DFT results

Within r2SCAN meta-GGA, Mg7Sn (P-6m2) is found to have a conventional cell volume (8 atoms) of 179.6 Å³. RbNaMgO2 (C2/c) was studied in AM05, where its unit cell volume (Z = 4) equals 327.2 Å³ and its volume per atom equals 16.36 Å³. Within r2SCAN meta-GGA, Ba5LaIr4O18 (P1) is found to have a unit cell volume of 401.5 Å³ and a number of atoms in the cell of 28. Rb7TlGe7SiTe12 (P1) was studied in r2SCAN+rVV10, where its unit-cell volume equals 1010 Å³ and its number of atoms in the cell equals 28. Within r2SCAN meta-GGA, CeTaC2 (Fd-3m) is found to have a volume of the conventional unit cell (Z = 16) of 880.0 Å³. CaAg2In (I4/mmm) was studied in r2SCAN meta-GGA, where its cell volume V equals 171.7 Å³, its number of formula units Z equals 2 and its volume per atom equals 21.47 Å³. Within r2SCAN meta-GGA, CsMnH3 (Pm-3m) is found to have a volume of the unit cell (Z = 1) of 74.19 Å³. Within vdW-DF-cx, BaHgTeS (Cmc21) is found to have a cell volume V (16 atoms) of 492.2 Å³ and a volume per atom of 30.76 Å³. Ga3Al3P4N2 (P3m1) was studied in TM (remark: doubtful: the cell isn't fully relaxed), where its unit-cell volume equals 200.2 Å³ and its number of formula units Z equals 1. Fe2GaV3O12 (Cmcm) was studied in r2SCAN+U, where its conventional cell volume equals 848.2 Å³ and its number of atoms in the cell equals 72. 3R-CaSi2 (R-3m) was studied in r2SCAN meta-GGA, where its unit cell volume (hexagonal axes, 9 atoms) equals 201.7 Å³. Within DFT (PBEsol), ordered AuIn0.5Ga0.5O2 (Pnnm) is found to have a cell volume V (16 atoms) of 211.5 Å³. Y3IrI3 (P63/mcm) was studied in r2SCAN+rVV10, where its cell volume V equals 482.9 Å³ and its number of formula units Z equals 2. Within PET-OMat-S (machine-learned potential), HfGeO4 (I-4m2) is found to have a unit cell volume (Z = 2) of 151.3 Å³ and a volume per atom of 12.61 Å³. Within r2SCAN meta-GGA, Li19Zr9CN17 (Cm) is found to have a unit cell volume of 920.9 Å³, a number of formula units Z of 2 and a volume per atom of 10.01 Å³. Within r2SCAN meta-GGA, gamma''-NbNi3 (I4/mmm) is found to have a cell volume (Z = 2) of 96.32 Å³. Within r2SCAN meta-GGA, Na3HF2 (P-3m1) is found to have a cell volume V of 75.37 Å³ and a number of formula units Z of 1. WAl5 (P6322) was studied in PET-MAD-S 1.6 (machine-learned potential), where its cell volume equals 180.8 Å³ and its number of atoms in the cell equals 12. ordered AsCl6Br (P-1) was studied in PBE+D3, where its unit-cell volume equals 499.0 Å³ and its number of atoms in the cell equals 16. Within r2SCAN meta-GGA, Ni2PtSn6 (P-31m) is found to have a cell volume V (9 atoms) of 201.4 Å³. Within PET-OMat-S (machine-learned potential), ordered ScAs0.5Sb0.5 (R-3m) is found to have a cell volume V (hexagonal axes) of 276.0 Å³, a number of atoms in the cell of 12 and a volume per atom of 23.00 Å³. NaLiNH (Pnma) was studied in r2SCAN meta-GGA, where its volume of the unit cell (Z = 4) equals 181.3 Å³ and its volume per atom equals 11.33 Å³. NiCo2AgAl2 (P-4m2) was studied in EAM (force field) (remark: doubtful: it relaxed to a cell whose proportions differ from the given one's by over 8%), where its cell volume V equals 197.8 Å³, its number of atoms in the cell equals 12 and its volume per atom equals 16.48 Å³. Er5Pt3 (P63/mcm) was studied in r2SCAN meta-GGA, where its unit cell volume equals 364.0 Å³ and its number of atoms in the cell equals 16. FeAsCl (Pmn21) was studied in DFT (PBEsol), where its cell volume V equals 94.34 Å³, its number of formula units Z equals 2 and its volume per atom equals 15.72 Å³. Within r2SCAN meta-GGA, Ag5Pb2O6 (C2/m) is found to have a unit cell volume (Z = 2) of 433.7 Å³ and a volume per atom of 16.68 Å³. Within r2SCAN meta-GGA, CsCa2V3O10 (P4/mmm) is found to have a cell volume V (Z = 1) of 200.8 Å³. Within r2SCAN+rVV10, LaThTe2Cl3 (Cmcm) is found to have a unit-cell volume (Z = 4) of 772.2 Å³. Within r2SCAN+rVV10, Bi2HfO2(O2)Se (Pc) is found to have a unit cell volume (Z = 2) of 278.1 Å³ and a volume per atom of 17.38 Å³. Within r2SCAN meta-GGA, SrCuAl3 (Fmm2) is found to have a unit cell volume (20 atoms) of 404.7 Å³. Within DFT-LDA, Ga3Te4 (C2/m) is found to have a conventional cell volume (Z = 2) of 382.2 Å³. ordered Ba0.5Ca1.5SnSb2 (C2) was studied in SevenNet-l3i5 (machine-learned potential), where its cell volume V (20 atoms) equals 642.4 Å³.